Computed values

Formula & Space group & Functional & E$_{onset}$ (direct absorption, α = 1/μm) [eV] & Calculated onset–gap separation (E$_{onset}$ − E$_{gap}$) [eV] & E$_{onset}$ (direct absorption, α = 10/μm) [eV] & Direct absorption coefficient at 589 nm [per μm] & Limiting efficiency of a 0.5-micrometre-thick solar cell based on the direct absorption spectrum [%] \\
\hline
triclinic Rb$_4$B$_9$Se$_9$ & P$\bar{1}$, #2 & r²SCAN shifted to the HSE06 gap & 3.52 & 0.34 & 3.94 & 0.00 & 1.3 \\
2H-SiC & P63mc & r²SCAN shifted to the HSE06 gap & 5.71 & 2.55 & 5.95 & 0.00 & 0.0 \\
C16H19N2Sb & P-1 & r²SCAN+rVV10 shifted to the HSE06 gap & 3.05 & 0.03 & 3.09 & 0.00 & 2.4 \\
orthorhombic Mg$_2$SiO$_4$ (magnesium orthosilicate) & Fddd, #70 & r²SCAN shifted to the HSE06 gap & 6.38 & 0.39 & 7.31 & 0.00 & 0.0 \\
monoclinic VZnF$_5$ & P2$_1$/c, #14 & r²SCAN+U shifted to the HSE06 gap & 3.67 & 0.05 & 7.19 & 0.00 & 0.5 \\
orthorhombic KMoO$_6$As & Pnma, #62 & r²SCAN shifted to the HSE06 gap & 4.49 & 0.21 & 4.76 & 0.00 & 0.0 \\
monoclinic SrMo$_2$O$_{16}$P$_4$ & P2$_1$/c, #14 & r²SCAN+U shifted to the HSE06 gap & 3.22 & 0.00 & 3.98 & 0.00 & 1.2 \\
tetragonal ScCeO$_2$Se & P4mm, #99 & r²SCAN shifted to the HSE06 gap & 3.47 & 0.27 & 5.34 & 0.00 & 1.2 \\
monoclinic C$_8$H$_{13}$NO$_2$ & P2$_1$, #4 & r²SCAN+rVV10 shifted to the HSE06 gap & 5.51 & 0.36 & 6.93 & 0.00 & 0.0 \\
monoclinic Ba$_2$CaH$_6$P$_4$O$_{16}$ & P2$_1$/c, #14 & r²SCAN shifted to the HSE06 gap & 8.30 & 0.87 & 8.80 & 0.00 & 0.0 \\
rhombohedral K$_2$TiB$_2$O$_6$ & R$\bar{3}$m, #166 & r²SCAN shifted to the HSE06 gap & 4.36 & 0.75 & 4.62 & 0.00 & 0.0 \\
monoclinic ScCa$_2$NaCl$_8$ & P2/m, #10 & r²SCAN+rVV10 shifted to the HSE06 gap & 5.40 & 0.04 & 5.58 & 0.00 & 0.0 \\